Simulation summary

At the r2SCAN+rVV10 with HSE06 band edges level, the SrF2 (111)/La2O2S (0001) heterojunction shows a valence band step from La2O2S to SrF2 of -3.73 eV and a conduction band step from La2O2S to SrF2 of 1.26 eV.
According to r2SCAN, Mo2Co6P3 (molybdenum cobalt phosphide) (Pmmn) has a Mo-4d N(EF) per eV per Mo atom of 0.86, a Co-3d N(EF) per eV per Co atom of 0.89 and a P-3p N(EF) per eV per P atom of 0.088.
According to PBEsol, PbGe3Te4 (R3m) (at 1 GPa) has a cell volume per atom of 28.0 A^3/atom.
According to r2SCAN, Ta2Ir2InSb (I-42d) has a number of electrons in occupied 5d states per Ta atom of 3.8, a band center ε_5d − E_VBM of occupied Ta states of -2.32 eV, a number of electrons in occupied 5d states per Ir atom of 8.0, a band center ε_5d − E_VBM of occupied Ir states of -3.24 eV, a number of electrons in occupied 5s states per In atom of 1.2 and a band center ε_5s − E_VBM of occupied In states of -6.12 eV.